cubic Ca6Si2ON in Fm-3m, No. 225
functional: r2SCAN meta-GGA
unit cell volume (Z = 4): 850.0 Å³

trigonal Cu3Hg2Ag in P-3m1, No. 164
functional: GGA-PBEsol
unit cell volume: 90.64 Å³
number of formula units Z: 1

hexagonal Re2Hf in P63/mmc, No. 194
functional: GGA-PBEsol
unit cell volume (Z = 4): 202.4 Å³

ZrIn6 in Fm-3m
functional: PET-MAD-S 1.6 (machine-learned potential)
unit cell volume (28 atoms): 704.9 Å³

orthorhombic Zn5Ni4Y2 in Fmmm, No. 69
functional: r2SCAN meta-GGA
unit cell volume (Z = 4): 690.4 Å³

Zr3C2 in P63/mmc
functional: GGA-PBEsol
unit cell volume: 153.7 Å³
number of atoms in the cell: 10

rhombohedral CoFe3 in R-3m, No. 166
functional: GGA-PBE
unit cell volume (hexagonal axes): 129.4 Å³
number of atoms in the cell: 12

orthorhombic PtRhRuV in Pmmm, No. 47
functional: DFT-LDA
unit cell volume (4 atoms): 53.07 Å³

orthorhombic VAgK2Se4 in Fddd, No. 70
functional: r2SCAN+rVV10
unit cell volume (Z = 8): 1793 Å³

MgP4 in C2/c
functional: r2SCAN+rVV10
unit cell volume: 389.0 Å³
number of formula units Z: 4

orthorhombic GaCu2AgTe4 in Pmm2, No. 25
functional: GGA-PBEsol
unit cell volume: 214.6 Å³
number of atoms in the cell: 8

orthorhombic RhCoRu6Sc8 in Cmmm, No. 65
functional: PET-OMat-S (machine-learned potential)
unit cell volume (Z = 2): 525.7 Å³

trigonal Zn3Li6N4 in P-3m1, No. 164
functional: r2SCAN meta-GGA
unit cell volume: 127.8 Å³
number of formula units Z: 1

rhombohedral Sc2SiSe in R-3m, No. 166
functional: HSEsol+SOC
unit cell volume (hexagonal axes, 12 atoms): 239.7 Å³

trigonal ZnCdSe2 in P3m1, No. 156
functional: PET-OMat-S (machine-learned potential)
unit cell volume: 106.8 Å³
number of formula units Z: 1

Pb5Te4Se in I4/mmm
functional: r2SCAN+rVV10
unit cell volume: 663.6 Å³
number of formula units Z: 2

Zr16Nb3N19 in R-3
functional: r2SCAN meta-GGA
unit cell volume (hexagonal axes, Z = 6): 2702 Å³

orthorhombic Ni5Si in Cmmm, No. 65
functional: HSE06 hybrid DFT
remark: doubtful
unit cell volume (Z = 2): 129.4 Å³

K2NaGa3F12 in R-3m
functional: r2SCAN meta-GGA
unit cell volume (hexagonal axes, Z = 3): 790.6 Å³

rhombohedral Sn7In2 in R-3m, No. 166
functional: r2SCAN meta-GGA
unit cell volume (hexagonal axes): 734.9 Å³
number of atoms in the cell: 27

orthorhombic ZrCuRbS3 in Cmcm, No. 63
functional: r2SCAN meta-GGA
unit cell volume: 545.5 Å³
number of atoms in the cell: 24
volume per atom: 22.73 Å³

orthorhombic La3SbS6 in Cmc21, No. 36
functional: r2SCAN+rVV10
unit cell volume (40 atoms): 1084 Å³

SrCaSn4Se6 in C2/m
functional: optB86b-vdW
unit cell volume (24 atoms): 665.3 Å³

rhombohedral ordered MgS0.375Se0.625 in R3m, No. 160
functional: r2SCAN meta-GGA
unit cell volume (hexagonal axes, 48 atoms): 1190 Å³

orthorhombic InSrKTe3 in Cmcm, No. 63
functional: r2SCAN+rVV10
unit cell volume (Z = 4): 901.2 Å³
volume per atom: 37.55 Å³

Au6GaAl2 in C2/c
functional: r2SCAN meta-GGA
unit cell volume (Z = 4): 629.6 Å³

orthorhombic GaNiCa2Ge2 in Pnnm, No. 58
functional: GGA-PBE
unit cell volume (Z = 4): 503.3 Å³

orthorhombic IrScSb in Pnma, No. 62
functional: r2SCAN meta-GGA
unit cell volume (12 atoms): 232.8 Å³
volume per atom: 19.40 Å³

tetragonal SnZnP2 in P-4m2, No. 115
functional: r2SCAN meta-GGA
unit cell volume (4 atoms): 90.32 Å³

rhombohedral MnPbAgLiCl6 in R3, No. 146
functional: BEEF-vdW
unit cell volume (hexagonal axes, Z = 3): 785.1 Å³
volume per atom: 26.17 Å³

bcc Si in Im-3m
functional: GGA-PBEsol
unit cell volume: 28.52 Å³
number of atoms in the cell: 2

TiCuGaAl in Pmmm
functional: r2SCAN meta-GGA
unit cell volume (4 atoms): 57.22 Å³
volume per atom: 14.30 Å³